Within PBEsol, Ga4P3Sb (space group P-43m) is found to have a unit cell volume (8 atoms) of 176.2 Å³.
Within HSE06, CuSbTeSe (space group P63mc) is found to have a cell volume of 209.5 Å³, a number of atoms in the cell of 8 and a volume per atom of 26.19 Å³.
Within SevenNet-0 (machine-learned potential), Sr3ZrRuO7 (space group I4mm) is found to have a conventional cell volume of 351.4 Å³, a number of formula units Z of 2 and a volume per atom of 14.64 Å³.
CSi7 (space group Cm) was studied in PBEsol, where its cell volume V equals 274.8 Å³, its number of atoms in the cell equals 16 and its volume per atom equals 17.18 Å³.
Within PBEsol, Ni7Al2 (space group P-3m1) is found to have a cell volume (Z = 1) of 98.09 Å³.
Hf3TiO8 (space group Cmmm) was studied in SevenNet-0 (machine-learned potential), where its unit cell volume equals 252.5 Å³ and its number of formula units Z equals 2.
Within r2SCAN, LiB4 (space group P2/m) is found to have a conventional cell volume of 364.0 Å³ and a number of formula units Z of 8.
MnNi3 (space group P63/mmc) was studied in PBEsol, where its unit cell volume equals 86.03 Å³ and its number of atoms in the cell equals 8.
Within GFN1-xTB (tight binding), SiSn (space group P63mc) is found to have a volume of the unit cell of 110.0 Å³ and a number of formula units Z of 2.
aluminum was studied in r2SCAN, where its volume of the conventional unit cell equals 63.71 Å³, its number of atoms in the cell equals 4 and its volume per atom equals 15.93 Å³.
BaHgSnS4 (space group Ama2) was studied in r²SCAN+rVV10, where its conventional cell volume (28 atoms) equals 781.5 Å³.
Within r2SCAN, BaGa (space group P63/mmc) is found to have a cell volume V (Z = 2) of 144.6 Å³.
CoRh3Fe2Ga2 (space group Fmmm) was studied in HSE06, where its conventional cell volume (32 atoms) equals 424.3 Å³.
Sr4Cu2O7 (space group P21/c) was studied in r²SCAN+U+rVV10, where its unit-cell volume (Z = 2) equals 355.9 Å³ and its volume per atom equals 13.69 Å³.
Within LDA, In4GaAlN6 (space group Cm) is found to have a cell volume (Z = 2) of 326.8 Å³.
BeFeCo2 (space group Fm-3m) was studied in PBEsol, where its cell volume V (Z = 4) equals 156.6 Å³.
ordered Co3Al0.5Ga0.5 (space group P4/mmm) was studied in CHGNet 0.3.0 (machine-learned potential) (remark: doubtful: it relaxed to a cell whose proportions differ from the given one's by over 8%), where its unit cell volume (8 atoms) equals 90.99 Å³ and its volume per atom equals 11.37 Å³.
InGa3Al2As6 (space group Cm) was studied in PBEsol, where its unit-cell volume equals 581.7 Å³, its number of formula units Z equals 2 and its volume per atom equals 24.24 Å³.
rutile niobium dioxide was studied in MACE-MPA-0 (machine-learned potential), where its volume of the conventional unit cell equals 73.35 Å³, its number of formula units Z equals 2 and its volume per atom equals 12.22 Å³.
Within PBEsol, Pb4Zn2S3Se3 (space group P3m1) is found to have a unit-cell volume of 352.4 Å³ and a number of formula units Z of 1.
Within r2SCAN, LaNi2SnSi (space group I4mm) is found to have a conventional cell volume of 184.7 Å³ and a number of atoms in the cell of 10.
Within GFN1-xTB (tight binding), Mo4S5Se3 (space group Pm) (remark: doubtful: it relaxed to a cell whose proportions differ from the given one's by over 8%) is found to have a cell volume V of 224.6 Å³ and a number of formula units Z of 1.
PbHg3In2Te8 (space group P-4) was studied in r²SCAN+rVV10, where its cell volume (14 atoms) equals 491.1 Å³.
Within LDA, BiAlBr6 (space group R-3) is found to have a unit cell volume (hexagonal axes, 24 atoms) of 656.0 Å³.
Within r2SCAN, Y2SnS4 (space group R-3m) is found to have a unit cell volume (hexagonal axes, Z = 3) of 547.3 Å³.
Ta2VMn2Co (space group Cmcm) was studied in SevenNet-0 (machine-learned potential), where its unit-cell volume equals 325.0 Å³ and its number of formula units Z equals 4.
Within r2SCAN, Pt2Cu5 (space group C2/m) is found to have a cell volume V of 178.1 Å³, a number of atoms in the cell of 14 and a volume per atom of 12.72 Å³.
Within PBE, InAuSb2 (space group R3m) is found to have a conventional cell volume (hexagonal axes) of 406.9 Å³, a number of formula units Z of 3 and a volume per atom of 33.90 Å³.
V2PdAu (space group P4/mmm) was studied in LDA, where its volume of the unit cell (Z = 1) equals 55.66 Å³.
Al2Ga4P5As (space group P1) was studied in r2SCAN, where its cell volume (Z = 1) equals 248.9 Å³ and its volume per atom equals 20.74 Å³.
Within PBEsol, CsTi2CP (space group P4mm) is found to have a conventional cell volume of 118.9 Å³, a number of atoms in the cell of 5 and a volume per atom of 23.79 Å³.
TaPt2 (space group Cmcm) was studied in r²SCAN+rVV10, where its unit cell volume (Z = 4) equals 191.4 Å³ and its volume per atom equals 15.95 Å³.